Calculated properties

DFT-r2SCAN run on CuIr₄SrBaSb₃ (I2₁2₁2₁) finished: volume of the unit cell (Z = 4) = 857.0 Å³